DFT results

| compound | space group | system | measured | theory | remark | result |
|---|---|---|---|---|---|---|
| PtLa2SrO6 | P21/c | - | - | r2SCAN | - | E above hull 38 meV atom⁻¹; E_coh per atom 5.92 eV atom⁻¹; density 7.45 g cm⁻³; heat of formation with spin-orbit effects included -2.692 eV atom⁻¹ |
| VNa2Cs3F9 | C2/m | - | - | HSE06 | - | calculated E_gap 3.37 eV |
| Hg2ZnSeTe2 | C2 | - | - | r2SCAN | doubtful | directionally averaged hole effective mass (harmonic mean) 0.546 m_e |
| Ta7LuO19 | P-6c2 | - | - | r2SCAN | - | electric field gradient Vzz at Lu 4.00 ×10²¹ V/m²; asymmetry parameter of the electric field gradient at Lu 0.00; magnitude of the Lu quadrupole coupling constant 338 MHz; highest pure quadrupole resonance frequency of lutetium 72.4 MHz |
| Ba2LuHfHO5 | P4/mmm | - | - | r2SCAN+U ΔSCF, scaled to measurement | - | estimated position of the lowest-energy 4f–5d absorption of trivalent cerium 1.89 eV |
| Ag2HfTeO6 | R3 | electrons | - | r2SCAN+SOC | - | maximum PF/τ at 300 K 2.5 ×10¹⁰ W/(m K² s); maximum PF/τ at 600 K 6.9 ×10¹⁰ W/(m K² s); maximum PF/τ at 900 K 12 ×10¹⁰ W/(m K² s) |
| Cd3Ti5 | Cmmm | - | - | r2SCAN | - | volume 18.1 Å³/atom |
| cubic Lu2O3 | - | - | static permittivity = 12.5 (polycrystal, 298 K) | r2SCAN | - | εs 12.6 |